Simulation summary

RbKSc2S4 (No. 187) was studied in TM, where its volume of the unit cell equals 186.3 Å³ and its number of atoms in the cell equals 8.